First-principles data

crystal; space group; case; method; result
Al4N3P; Pm; -1.5% isotropic strain within the (001) plane; DFT-LDA; theoretical lowest direct bandgap 0.546 eV
O6OsSr2Yb; P2_1/c; -; r2SCAN meta-GGA; effective mass of electrons 8.80 m_e